Calculated properties

According to DFT-r2SCAN, Y<sub>6</sub>C<sub>2</sub>OS<sub>3</sub> (C2/m, No. 12) has a states at the Fermi level per eV per atom of its element (Y 4d) of 0.44, a states at the Fermi level per eV per atom of its element (C 2p) of 0.079, a states at the Fermi level per eV per atom of its element (O 2p) of 0.037 and a states at the Fermi level per eV per atom of its element (S 3p) of 0.057.

According to r2SCAN+rVV10, La<sub>5</sub>RhTe<sub>4</sub> (I4/mmm, No. 139) has a states at the Fermi level per eV per atom of its element (La 5d) of 0.82, a states at the Fermi level per eV per atom of its element (La 4f) of 0.099, a states at the Fermi level per eV per atom of its element (Rh 4d) of 0.22, a states at the Fermi level per eV per atom of its element (Te 5s) of 0.002 and a states at the Fermi level per eV per atom of its element (Te 5p) of 0.049.

According to DFT-r2SCAN, BaNi<sub>2</sub>Ga (P6<sub>3</sub>/mmc, No. 194) has a states at the Fermi level per eV per atom of its element (Ba 5d) of 0.35, a states at the Fermi level per eV per atom of its element (Ni 3d) of 0.53, a states at the Fermi level per eV per atom of its element (Ga 4s) of 0.027 and a states at the Fermi level per eV per atom of its element (Ga 4p) of 0.42.

According to DFT-r2SCAN, Fe8N (I4/mmm) has a states at the Fermi level per eV per atom of its element (Fe 3d) of 0.34 and a states at the Fermi level per eV per atom of its element (N 2p) of 0.19.

According to DFT-r2SCAN, MnZn<sub>6</sub> (R-3m, No. 166) has a states at the Fermi level per eV per atom of its element (Mn 3d) of 0.58 and a states at the Fermi level per eV per atom of its element (Zn 3d) of 0.006.

At the r2SCAN+U level, CaMn<sub>2</sub>SbO<sub>4</sub> (C2/c, No. 15) shows a states at the Fermi level per eV per atom of its element (Ca 3d) of 0.010, a states at the Fermi level per eV per atom of its element (Mn 3d) of 0.015, a states at the Fermi level per eV per atom of its element (Sb 5s) of 0.047, a states at the Fermi level per eV per atom of its element (Sb 5p) of 0.23 and a states at the Fermi level per eV per atom of its element (O 2p) of 0.026.

According to DFT-r2SCAN, Y<sub>3</sub>RhPd<sub>2</sub> (Cmmm, No. 65) has a states at the Fermi level per eV per atom of its element (Y 4d) of 0.52, a states at the Fermi level per eV per atom of its element (Rh 4d) of 0.35 and a states at the Fermi level per eV per atom of its element (Pd 4d) of 0.16.

According to DFT-r2SCAN, La2PdGa10 (I4/mmm) has a states at the Fermi level per eV per atom of its element (La 5d) of 0.28, a states at the Fermi level per eV per atom of its element (La 4f) of 0.11, a states at the Fermi level per eV per atom of its element (Pd 4d) of 0.095, a states at the Fermi level per eV per atom of its element (Ga 4s) of 0.058 and a states at the Fermi level per eV per atom of its element (Ga 4p) of 0.15.

At the DFT-r2SCAN level, HfZrBiAs (P6<sub>3</sub>mc, No. 186) shows a states at the Fermi level per eV per atom of its element (Hf 5d) of 0.41, a states at the Fermi level per eV per atom of its element (Zr 4d) of 0.51, a states at the Fermi level per eV per atom of its element (Bi 6s) of 0.005, a states at the Fermi level per eV per atom of its element (Bi 6p) of 0.037, a states at the Fermi level per eV per atom of its element (As 4s) of 0.001 and a states at the Fermi level per eV per atom of its element (As 4p) of 0.020.

At the r2SCAN+rVV10 level, HoZrSb (I4/mmm) shows a states at the Fermi level per eV per atom of its element (Ho 5d) of 1.14, a states at the Fermi level per eV per atom of its element (Zr 4d) of 1.13, a states at the Fermi level per eV per atom of its element (Sb 5s) of 0.012 and a states at the Fermi level per eV per atom of its element (Sb 5p) of 0.10.

At the DFT-r2SCAN level, TiFe<sub>4</sub>Ga<sub>3</sub> (Pmmm, No. 47) shows a states at the Fermi level per eV per atom of its element (Ti 3d) of 0.65, a states at the Fermi level per eV per atom of its element (Fe 3d) of 0.54, a states at the Fermi level per eV per atom of its element (Ga 4s) of 0.037 and a states at the Fermi level per eV per atom of its element (Ga 4p) of 0.16.

According to DFT-r2SCAN, ScTiGa6 (P4/mmm) has a states at the Fermi level per eV per atom of its element (Sc 3d) of 0.38, a states at the Fermi level per eV per atom of its element (Ti 3d) of 0.57, a states at the Fermi level per eV per atom of its element (Ga 4s) of 0.098 and a states at the Fermi level per eV per atom of its element (Ga 4p) of 0.15.

At the DFT-r2SCAN level, RhPd<sub>8</sub>Pt<sub>2</sub> (C2/m, No. 12) shows a states at the Fermi level per eV per atom of its element (Rh 4d) of 1.39, a states at the Fermi level per eV per atom of its element (Pd 4d) of 0.99 and a states at the Fermi level per eV per atom of its element (Pt 5d) of 1.23.

According to DFT-r2SCAN, Y<sub>3</sub>Pd<sub>2</sub>Ag (P4/mmm, No. 123) has a states at the Fermi level per eV per atom of its element (Y 4d) of 0.75, a states at the Fermi level per eV per atom of its element (Pd 4d) of 0.18 and a states at the Fermi level per eV per atom of its element (Ag 4d) of 0.064.

According to DFT-r2SCAN, ScHfZn (I4mm) has a states at the Fermi level per eV per atom of its element (Sc 3d) of 0.99, a states at the Fermi level per eV per atom of its element (Hf 5d) of 0.98 and a states at the Fermi level per eV per atom of its element (Zn 3d) of 0.010.

At the DFT-r2SCAN level, Ca<sub>2</sub>In<sub>8</sub>Al (P4/mmm, No. 123) shows a states at the Fermi level per eV per atom of its element (Ca 3d) of 0.33, a states at the Fermi level per eV per atom of its element (In 5s) of 0.10, a states at the Fermi level per eV per atom of its element (In 5p) of 0.30 and a states at the Fermi level per eV per atom of its element (Al 3p) of 0.17.

According to DFT-r2SCAN, TlMnTiS<sub>3</sub> (Cmcm, No. 63) has a states at the Fermi level per eV per atom of its element (Tl 6s) of 0.014, a states at the Fermi level per eV per atom of its element (Tl 6p) of 0.070, a states at the Fermi level per eV per atom of its element (Mn 3d) of 0.19, a states at the Fermi level per eV per atom of its element (Ti 3d) of 1.19 and a states at the Fermi level per eV per atom of its element (S 3p) of 0.053.

At the DFT-r2SCAN level, Y<sub>3</sub>Au<sub>4</sub>Zn<sub>7</sub> (C2/m, No. 12) shows a states at the Fermi level per eV per atom of its element (Y 4d) of 0.94, a states at the Fermi level per eV per atom of its element (Au 5d) of 0.065 and a states at the Fermi level per eV per atom of its element (Zn 3d) of 0.008.

According to r2SCAN+rVV10, Sr<sub>2</sub>Mg<sub>3</sub>Bi<sub>4</sub> (Cmce, No. 64) has a states at the Fermi level per eV per atom of its element (Sr 4d) of 0.14, a states at the Fermi level per eV per atom of its element (Bi 6s) of 0.010 and a states at the Fermi level per eV per atom of its element (Bi 6p) of 0.47.

At the DFT-r2SCAN level, La<sub>2</sub>Pd<sub>3</sub>Ge<sub>3</sub> (Pmmn, No. 59) shows a states at the Fermi level per eV per atom of its element (La 5d) of 0.65, a states at the Fermi level per eV per atom of its element (La 4f) of 0.086, a states at the Fermi level per eV per atom of its element (Pd 4d) of 0.32, a states at the Fermi level per eV per atom of its element (Ge 4s) of 0.036 and a states at the Fermi level per eV per atom of its element (Ge 4p) of 0.49.

According to DFT-r2SCAN, Zn12In (I4/mmm) has a states at the Fermi level per eV per atom of its element (Zn 3d) of 0.008, a states at the Fermi level per eV per atom of its element (In 5s) of 0.16 and a states at the Fermi level per eV per atom of its element (In 5p) of 0.22.

At the DFT-r2SCAN level, Sc2FePdC (P4/mmm) shows a states at the Fermi level per eV per atom of its element (Sc 3d) of 0.78, a states at the Fermi level per eV per atom of its element (Fe 3d) of 0.73, a states at the Fermi level per eV per atom of its element (Pd 4d) of 0.19 and a states at the Fermi level per eV per atom of its element (C 2p) of 0.13.

At the DFT-r2SCAN level, Sc<sub>2</sub>Ir<sub>5</sub>P<sub>2</sub> (P4/mmm, No. 123) shows a states at the Fermi level per eV per atom of its element (Sc 3d) of 0.16, a states at the Fermi level per eV per atom of its element (Ir 5d) of 0.38 and a states at the Fermi level per eV per atom of its element (P 3p) of 0.11.

At the DFT-r2SCAN level, AgNbS<sub>2</sub> (P6<sub>3</sub>/mmc, No. 194) shows a states at the Fermi level per eV per atom of its element (Ag 4d) of 0.006, a states at the Fermi level per eV per atom of its element (Nb 4d) of 0.23 and a states at the Fermi level per eV per atom of its element (S 3p) of 0.023.